Crystal	Symmetry	Functional	Result
BaCaPBr	R3m, rhombohedral	r²SCAN+SOC	spin splitting ΔEVB 0.00 meV; conduction-band spin splitting 0.00 meV
moissanite-6H (SiC)	-	r²SCAN+SOC	spin splitting ΔEVB 0.00 meV; conduction-band spin splitting 0.00 meV
Ba4InNbO8	Cmmm, orthorhombic	r²SCAN+SOC	spin splitting ΔEVB 0.00 meV; linear-in-k valence-band spin-splitting parameter 0.00 eV Å; conduction-band spin splitting 0.00 meV; spin-splitting coefficient α for conduction electrons 0.00 eV Å
RbNaSr2Br6	R3, rhombohedral	r²SCAN+SOC	spin splitting ΔEVB 0.00 meV; conduction-band spin splitting 0.00 meV
Sc3SBr7	P3m1, trigonal	r²SCAN+SOC	spin splitting ΔEVB 9 meV; linear-in-k valence-band spin-splitting parameter 0.14 eV Å; conduction-band spin splitting 0.00 meV
C14H10FNOS	P-1, triclinic	r²SCAN+SOC	spin splitting ΔEVB 0.00 meV; linear-in-k valence-band spin-splitting parameter 0.00 eV Å; conduction-band spin splitting 0.00 meV; spin-splitting coefficient α for conduction electrons 0.00 eV Å
Sr3Ga2(SeO3)6	R-3c	r²SCAN+SOC	spin splitting ΔEVB 0.00 meV; linear-in-k valence-band spin-splitting parameter 0.00 eV Å; conduction-band spin splitting 0.00 meV; spin-splitting coefficient α for conduction electrons 0.00 eV Å
Rb8O3F2	C2/m, monoclinic	r²SCAN+SOC	spin splitting ΔEVB 0.00 meV; linear-in-k valence-band spin-splitting parameter 0.00 eV Å; conduction-band spin splitting 0.00 meV; spin-splitting coefficient α for conduction electrons 0.00 eV Å
Ga2SnSe4	Cccm, orthorhombic	r²SCAN+SOC	spin splitting ΔEVB 0.00 meV; linear-in-k valence-band spin-splitting parameter 0.00 eV Å; conduction-band spin splitting 0.00 meV; spin-splitting coefficient α for conduction electrons 0.00 eV Å
Sr3P3O10Cl	Pnma, orthorhombic	r²SCAN+SOC	spin splitting ΔEVB 0.00 meV; linear-in-k valence-band spin-splitting parameter 0.00 eV Å; conduction-band spin splitting 0.00 meV; spin-splitting coefficient α for conduction electrons 0.00 eV Å
Ca4AsS2Cl	I4/mmm, tetragonal	r²SCAN+SOC	spin splitting ΔEVB 0.00 meV; linear-in-k valence-band spin-splitting parameter 0.00 eV Å; conduction-band spin splitting 0.00 meV; spin-splitting coefficient α for conduction electrons 0.00 eV Å
Hg3(AsO4)Br	P213, cubic	r²SCAN+SOC	spin splitting ΔEVB 47 meV; conduction-band spin splitting 5 meV
Tl6TeS2	P31m, trigonal	r²SCAN+SOC	spin splitting ΔEVB 72 meV; linear-in-k valence-band spin-splitting parameter 0.92 eV Å; conduction-band spin splitting 94 meV
BaPb2IF5	P4/nmm, tetragonal	r²SCAN+SOC	spin splitting ΔEVB 0.00 meV; linear-in-k valence-band spin-splitting parameter 0.00 eV Å; conduction-band spin splitting 0.00 meV; spin-splitting coefficient α for conduction electrons 0.00 eV Å
C15H17BrN2O4	P21, monoclinic	r²SCAN+SOC	spin splitting ΔEVB 5 meV; conduction-band spin splitting 0.00 meV
weberite-type Ca2Sb2O7	-	r²SCAN+SOC	spin splitting ΔEVB 0.00 meV; linear-in-k valence-band spin-splitting parameter 0.00 eV Å; conduction-band spin splitting 0.00 meV; spin-splitting coefficient α for conduction electrons 0.00 eV Å
TlAsO4	Cmcm, orthorhombic	r²SCAN+SOC	spin splitting ΔEVB 0.00 meV; linear-in-k valence-band spin-splitting parameter 0.00 eV Å; conduction-band spin splitting 0.00 meV; spin-splitting coefficient α for conduction electrons 0.00 eV Å
MgGa2TeSe6	C2/c, monoclinic	r²SCAN+SOC	spin splitting ΔEVB 0.00 meV; linear-in-k valence-band spin-splitting parameter 0.00 eV Å; conduction-band spin splitting 0.00 meV; spin-splitting coefficient α for conduction electrons 0.00 eV Å
YInTe2	Amm2	r²SCAN+SOC	spin splitting ΔEVB 170 meV; conduction-band spin splitting 3 meV; spin-splitting coefficient α for conduction electrons 1.1 eV Å
C34H30N4O2	P-1, triclinic	r²SCAN+SOC	spin splitting ΔEVB 0.00 meV; linear-in-k valence-band spin-splitting parameter 0.00 eV Å; conduction-band spin splitting 0.00 meV; spin-splitting coefficient α for conduction electrons 0.00 eV Å
C16H16BeN2O3	P-1	r²SCAN+SOC	spin splitting ΔEVB 0.00 meV; linear-in-k valence-band spin-splitting parameter 0.00 eV Å; conduction-band spin splitting 0.00 meV; spin-splitting coefficient α for conduction electrons 0.00 eV Å
BaScO2F	P4/mmm, tetragonal	r²SCAN+SOC	spin splitting ΔEVB 0.00 meV; linear-in-k valence-band spin-splitting parameter 0.00 eV Å; conduction-band spin splitting 0.00 meV; spin-splitting coefficient α for conduction electrons 0.00 eV Å
Ru2As3P	Pm, monoclinic	r²SCAN+SOC	spin splitting ΔEVB 6 meV; conduction-band spin splitting 22 meV
RbNaMo3O10	Pnma, orthorhombic	r²SCAN+SOC	spin splitting ΔEVB 0.00 meV; linear-in-k valence-band spin-splitting parameter 0.00 eV Å; conduction-band spin splitting 0.00 meV; spin-splitting coefficient α for conduction electrons 0.00 eV Å
BaCu2F8	I422	r²SCAN+SOC	spin splitting ΔEVB 0.00 meV; conduction-band spin splitting 0.00 meV
ZnGeO3	Pmma, orthorhombic	r²SCAN+SOC	spin splitting ΔEVB 0.00 meV; linear-in-k valence-band spin-splitting parameter 0.00 eV Å; conduction-band spin splitting 0.00 meV; spin-splitting coefficient α for conduction electrons 0.00 eV Å
Mg2GeSiN4	Pmn21, orthorhombic	r²SCAN+SOC	spin splitting ΔEVB 0.00 meV; conduction-band spin splitting 0.00 meV
skutterudite Ge3Ir2Se3	-	r²SCAN+SOC	spin splitting ΔEVB 0.00 meV; linear-in-k valence-band spin-splitting parameter 0.00 eV Å; conduction-band spin splitting 0.00 meV; spin-splitting coefficient α for conduction electrons 0.00 eV Å
Ba3AlF9	Pnma, orthorhombic	r²SCAN+SOC	spin splitting ΔEVB 0.00 meV; linear-in-k valence-band spin-splitting parameter 0.00 eV Å; conduction-band spin splitting 0.00 meV; spin-splitting coefficient α for conduction electrons 0.00 eV Å
Li6BeZrF12	I41/amd	r²SCAN+SOC	spin splitting ΔEVB 0.00 meV; linear-in-k valence-band spin-splitting parameter 0.00 eV Å; conduction-band spin splitting 0.00 meV; spin-splitting coefficient α for conduction electrons 0.00 eV Å
Ba3SrCa2Mo2O12	P-4m2	r²SCAN+SOC	spin splitting ΔEVB 0.00 meV; conduction-band spin splitting 0.00 meV
CsSrVO4	P21/m	r²SCAN+SOC	spin splitting ΔEVB 0.00 meV; linear-in-k valence-band spin-splitting parameter 0.00 eV Å; conduction-band spin splitting 0.00 meV; spin-splitting coefficient α for conduction electrons 0.00 eV Å